Simulation summary

With r²SCAN, we obtain for MnAlSi (No. 107) a lattice thermal conductivity along the most conductive direction at room temperature (BTE, r2SCAN) of 37.36 W/(m·K).
Calculations on Pt8AuB5 (C2/m) with r²SCAN yield a theoretical E_gap with SO coupling of 0.00 eV.
Calculations on C15H9F5N2O2 (No. 2) with r2SCAN+rVV10 shifted to the HSE06 gap yield a photon energy at which the direct absorption coefficient reaches 1 μm⁻¹ of 4.11 eV, a theoretical absorption onset energy minus bandgap of 0.02 eV, a photon energy at which the direct absorption coefficient reaches 10 μm⁻¹ of 4.81 eV, an absorption coefficient at 589 nm from direct transitions of 0.00 per μm and a limiting efficiency of a 0.5-micrometre-thick solar cell based on the direct absorption spectrum of 0.0 %.
Calculations on SrMgSi (Pnma) with HSE yield a theoretical band-gap energy of 0.4 eV.
Calculations on (NO)(BF3)(B2F7) (P1) with HSE yield a theoretical minimum direct band gap of 5.28 eV.
With rev-vdW-DF2, we obtain for neutral V_Br (2-fold site) in SnBr2 (No. 62) (periodic cell with 24 atoms) a total magnetization of the cell of 0.999 Bohr magnetons and a largest single-site spin moment (m_max) of 0.164 Bohr magnetons.
With HSE, we obtain for Ba3Ta5O15 (P4/mbm) an atomic volume of 14 Å³ per atom.
Calculations on MgGa2Br4 (No. 12) with HSE yield a theoretical band-gap energy of 3.2 eV.